{"compound": "Y3KF10", "space_group": "Fm-3m, no. 225", "system": "point defect Hf_Y", "method": "r2SCAN with HSE06 band edges", "transition level above valence band (+1/0) [eV]": 7.76, "transition level below conduction band (+1/0) [eV]": 1.41, "transition level above valence band (0/-1) [eV]": 8.05, "transition level below conduction band (0/-1) [eV]": 1.11}
{"compound": "AuCoFe2N", "space_group": "P4/mmm, no. 123", "method": "r2SCAN+SOC", "orbital moments (spins along c, Co) [μB]": 0.064, "orbital moments (spins along c, N) [μB]": 0.004, "orbital moments (spins along a, Co) [μB]": 0.057}